* zirconium nickel aluminum carbide Zr₃NiAl₂C (Fd-3m): DFT (r2SCAN) formation energy -0.77 eV/atom
* Pt7Ag (Fm-3m), on the lattice of Pt7Ni: DFT (r2SCAN) (remark: doubtful) density of states within about 0.2 eV of the Fermi level 1.223 states/eV per atom
* intermetallic CaLaSn₆ (P4/mmm): DFT (r2SCAN) shear modulus 25.9 GPa, Young's modulus 66.9 GPa, Poisson ratio 0.29, density 6.82 g/cm³, hydrostatic bulk modulus 54.1 GPa, universal anisotropy index 0.27
* NiGeSe (Pca2₁): DFT (r2SCAN) quadrupole coupling size (Ge) 48.7 MHz, highest NQR line (Ge) 8.09 MHz, field gradient Vzz (Se) 1.99 ×10²¹ V/m², field gradient's asymmetry (Se) 0.66
* In₂Ge₂O₇ (Fd-3m), Sn on the In site (Sn(In)): hybrid DFT (HSE06) (remark: further charges may be stable) transition level above valence band (+1/0) 3.09 eV, transition level below conduction band (+1/0) 0.00 eV
* Ag5Pt4Ni (Pmmm): DFT (PBEsol) density 14.94 g/cm³, mean distance to the nearest neighbour 2.684 Å, lattice constant a 2.745 Å, lattice constant b 4.092 Å, lattice constant c 13.64 Å, mean distance from the Ag site to its 12 nearest neighbours 2.789 Å
* intermetallic Ag₂Co₅Cu (Cmmm): DFT (r2SCAN) formation energy 0.33 eV/atom
* CsIBr₆ (P-1), started as P1: DD-r2SCANH calculated band gap 3.41 eV
* Os(0001)/ScAlO₃(100) junction: r2SCAN+rVV10 shortest distance across 2.11 Å, interface dipole 1.45 eV
* Rb2HgTeSe (P21/m): r2SCAN+rVV10 energy above hull 33 meV/atom, cohesive energy 2.44 eV/atom, density 4.84 g/cm³, formation energy with spin-orbit coupling -0.929 eV/atom
* RhSn2 (Cmce): DFT (r2SCAN) states at Fermi level with spin-orbit coupling 0.30 per eV per atom
* SnZn₂SiN₄ (I-4), -2% biaxial strain in the (001) plane: r2SCAN+D3(BJ) lowest optical phonon at the zone centre (negative if imaginary) 160.7 cm⁻¹, mean electronic relative permittivity 5.623, long-wavelength refractive index (mean over directions) 2.371
* thallium bismuth uranium sulfide Tl₂Bi₂US₆ (C2/m): r2SCAN+rVV10 sizes of spin moments (with spin-orbit coupling, U) 1.76 μB
* TiSrSiO₅ (C2/c), Al on the Ti site (Al(Ti)): r2SCAN with HSE06 band edges unpaired electrons (charge +1) 0.00, unpaired electrons (charge 0) 1, unpaired electrons (charge -1) 0.00
* NaBr(100)/Ag₂GeS₃(110) junction: r2SCAN+rVV10 work of separation 0.216 J/m², shortest distance across 2.59 Å, interface dipole -0.852 eV
* thallium calcium rhodium fluoride TlCaRhF₆ (Imma): DFT (r2SCAN) distance to the next valence band 0.11 eV
* intermetallic Al₃Ni₂ (Immm), -1% biaxial strain in the (100) plane: DFT (PBEsol) calculated band gap 0.00 eV
* hcp Ag, Mn at a substitutional site (Mn(Ag)), 1 in 36: hybrid DFT (HSE06) (remark: doubtful: it includes the strain energy of another functional's geometry) substitution energy -0.13 eV
* LaNi4B (P6/mmm): DFT (r2SCAN) interband ε2 (0.5 eV) 65, interband ε2 (0.75 eV) 51, interband ε2 (1 eV) 44, interband ε2 (1.25 eV) 29, interband ε2 (1.5 eV) 26, interband ε2 (2 eV) 27
* intermetallic Y₂ScCu (P4mm): DFT (LDA) density of states within about 0.2 eV of the Fermi level 1.287 states/eV per atom, mean Fermi velocity 2.598 10⁵ m/s
* Be32AsSe31 (P-43m): DFT (r2SCAN) density 4.23 g/cm³, energy above competing phases 22 meV/atom, cohesive energy 4.07 eV/atom, states at Fermi level 0.20 per eV per atom
* YB₂(11-20)/ZnSnP₂(110) junction: r2SCAN+rVV10 shortest distance across 2.08 Å, interface dipole -1.61 eV
* Sr₂STe (R-3m): hybrid DFT (HSE06) calculated smallest direct gap 3.119 eV
* magnesium zirconium platinum antimonide MgZrPt₂Sb₂ (I-42d): r2SCAN+SOC (remark: The undoped crystal's own electrons and holes change the coefficient by 10 μV/K or more up to 10¹⁹ per cm³ at 600 K and up to 10¹⁹ at 900 K, and the second set's often at heavier doping and lower temperature too. Those values hang on the gap, and on giving electrons and holes the same relaxation time. HSE06 gives these bands a gap of 0.46 eV) undoped conductivity over relaxation time (300 K) 0.0074 ×10¹⁸ per Ω m s, undoped conductivity over relaxation time (600 K) 0.17 ×10¹⁸ per Ω m s, undoped conductivity over relaxation time (900 K) 0.70 ×10¹⁸ per Ω m s